Calculated properties

We ran r2SCAN on SnPt2Sr2 (space group No. 71) and found that its distance to the convex hull is 31 meV atom⁻¹, its cohesive energy E_c is 4.57 eV/atom, its density of states at the Fermi energy is 0.53 per eV per atom, its Sommerfeld parameter γ from the bare DOS at E_F is 6.25 mJ/(mol K²), its crystallographic density D_x is 9.05 g/cm³ and its formation energy with SOC is -0.891 eV/atom. We ran r2SCAN on Y5Al2 (space group Ibam) and found that its distance to the convex hull is 69 meV atom⁻¹, its cohesive energy E_c is 4.19 eV/atom, its density of states at the Fermi energy is 0.82 per eV per atom, its Sommerfeld parameter γ from the bare DOS at E_F is 13.58 mJ/(mol K²) and its crystallographic density D_x is 4.21 g/cm³.